DFT results

When ordered InAu₂Sb₀.₅As₀.₅ in I4/mmm is calculated with SCAN+rVV10, the volume per atom is 21 Å3/atom. When GaTaTiN in P6̄m2 is calculated with r2SCAN, the bulk modulus B0 is 197 GPa. When MoTi₂Si in P4/mmm is calculated with r2SCAN, the bulk modulus B0 is 176 GPa. We ran PBEsol on Ti₃La₄O₁₂ in R3̄ and found that its bulk modulus B0 is 165 GPa. When Pt₉CrNb₂ in P4/mmm is calculated with PBEsol, the electronic DOS in a window of about ±0.4 eV centered on the Fermi energy is 0.657 states/eV per atom, the spin polarization ratio near the Fermi energy is 36.13 % and the max. atomic spin moment ms is 3.357 μ_B. We ran HSEsol on ordered Si₀.₅Sn₀.₂₅Ge₀.₂₅ in Cc (uniaxial strain ∥ [001]: +1%) and found that its frequency of the lowest Γ-point optical mode (negative values denote imaginary frequencies) is 79.47 cm^-1. We ran r2SCAN+rVV10 on vanadium(IV) telluride in C2/m and found that its linear thermal expansion coefficient αa at 300 K is 59.0 ×10⁻⁶ K⁻¹, its linear thermal expansion coefficient αb at 300 K is -11.4 ×10⁻⁶ K⁻¹ and its linear thermal expansion coefficient along the c axis at 300 K is -0.5 ×10⁻⁶ K⁻¹. When SnCr₂Se₅ in C2/m is calculated with r2SCAN+rVV10, the ρ_calc is 5.68 g/cm^3, the energy relative to the most stable decomposition products is 10 meV/atom and the atomization energy per atom is 3.74 eV/atom. We ran r2SCAN with HSE06 band edges on K on Na's site in K3NaTh2O6 in C2/c (in the growth that favours it most) and found that its ΔHf (EF = E_VBM + Eg/2) is 0.24 eV. When GaYN₂ in P4̄m2 is calculated with PBEsol, the bulk modulus B0 is 137 GPa. When α-NiMoO4 in C2/m is calculated with r2SCAN+U+rVV10, the shear modulus G is 53 GPa and the Young's modulus E is 141 GPa. We ran r2SCAN on Zn₅Pt₂Sc₄ in P2/m and found that its density of electronic states at εF is 0.54 per eV per atom. When the Nᵢ defect in a-O₀.₆Y₀.₄ (average over sites) is calculated with HSE06 (remark: this method missed its lab check; a learned potential made the glass), the vertical defect level above Ev, charge state +1 to 0 is 3.66 eV, the vertical defect level below Ec, charge state +1 to 0 is 1.49 eV, the vertical defect level above Ev, charge state 0 to +1 is 0.45 eV, the vertical defect level below Ec, charge state 0 to +1 is 4.71 eV, the vertical defect level above Ev, charge state 0 to -1 is 3.90 eV and the vertical defect level below Ec, charge state 0 to -1 is 1.25 eV. We ran r2SCAN on TiHf₃B₂C₃ in P3m1 and found that its ρ_calc is 10.58 g/cm^3, its energy relative to the most stable decomposition products is 76 meV/atom, its atomization energy per atom is 7.60 eV/atom and its electronic DOS g(EF) is 0.19 per eV per atom. We ran MS1 on FeInBr₆ in P1̄ and found that its magnetization M is 0.0 Bohr magnetons per atom. We ran r2SCAN on HfCu₂Bi₂O₄S₂ in I4/mmm and found that its energy above the convex hull is 50 meV/atom, its atomization energy per atom is 4.81 eV/atom, its ρ_calc is 8.89 g/cm^3 and its formation energy per atom including spin-orbit coupling is -1.459 eV/atom. We ran rSCAN on RhMoTaTi in F4̄3m (remark: doubtful: it includes the strain energy of another functional's geometry) and found that its E_form is -0.5 eV/atom. We ran HSE06 on MgBaTe₂O₇ in Ama2 and found that its calculated energy band gap is 3.8 eV. We ran r2SCAN+rVV10 with HSE06 band edges on the V_Y defect in Y₄GeTe₄ in C2/m (Wyckoff 4i, x = 0.41, y = 0, z = 0.09, growth conditions giving the defect its lowest formation energy) (remark: further charges may be stable) and found that its defect formation energy ΔHD,q (q = +1, EF = EV) is 2.98 eV, its defect formation energy ΔHD,q (q = -1, EF = EV) is 3.27 eV, its defect formation energy ΔHD,q (q = -2, EF = EV) is 3.38 eV and its defect formation energy ΔHD,q (q = -3, EF = EV) is 3.86 eV. We ran r2SCAN on the (511) surface of LiGa2 in Cmmm and found that its work function φ is 3.9 eV. When MgAlPSe in R3m is calculated with PET-OMat-S (machine-learned potential), the frequency of the lowest Γ-point optical mode (negative values denote imaginary frequencies) is 75.60 cm^-1. When GaCuI₃Br in P1 is calculated with r2SCAN+rVV10 shifted to the HSE06 gap, the principal index of refraction at λ = 589 nm with vibration direction 35° from c is 2.19, the index of refraction at 589 nm along a principal axis tilted 45° from b is 2.24 and the principal index of refraction at λ = 589 nm with vibration direction 56° from c is 2.28. When the 193Ir Mössbauer spectrum of Sr2Ir3CuAs4 in P-4m2 is calculated with r2SCAN, the ⟨δ⟩ relative to Ir metal is -0.13 mm/s. When Cs2In2(Te4O10)(TeO3)2 in P-1 is calculated with r2SCAN, the average QTAIM charge of Cs is 0.91 e, the average QTAIM charge of In is 2.05 e, the average QTAIM charge of Te is 2.32 e and the average QTAIM charge of O is -1.24 e. We ran HSE06 on the Au_Zn defect (site 2 of 3) in Zn₅Ba in Cmcm (1/20 substitution) (remark: doubtful: it includes the strain energy of another functional's geometry) and found that its energy of substitution is -0.6 eV. We ran rVV10 on AgHSe in Aem2 (+2% biaxial strain parallel to (100)) and found that its strain energy is 1.039 meV/atom and its mean in-plane stress (negative in compression) is 0.379 GPa. When Nb₃CaO₆ in Immm is calculated with PBEsol+U, the wavenumber ν̃ of the most intense IR line is 476 cm^-1, the IR intensity of the most intense mode is 2680 km/mol, the total intensity of the IR-active modes is 15004 km/mol and the highest polar LO phonon frequency is 690 cm^-1. When Ag₃PO₄(110) [P4̄3n] on an InAs(110) [F4̄3m] substrate is calculated with r2SCAN+rVV10, the work of separation (WoS) is 1.04 J m-2, the shortest interatomic distance across the interface is 2.20 Å and the interface dipole barrier is -0.28 eV. When ZnAu₄ in I4/m is calculated with r2SCAN, the DOS at the Fermi level (SOC included) is 0.29 per eV per atom. We ran r2SCAN+rVV10 on VB(010) [Cmcm] on a TiAl₃(001) [I4/mmm] substrate and found that its work of separation (WoS) is 4.43 J m-2, its shortest interatomic distance across the interface is 2.37 Å and its work function of VB minus that of TiAl₃ is -0.433 eV. When GaNb3N6 in F222 is calculated with r2SCAN, the magnetization M is 0.0 Bohr magnetons per atom. When SrMgCoP₂O₈ in P1̄ is calculated with HSE06, the maximum magnitude of the atomic-sphere moment μ(Co) is 2.58 μ_B.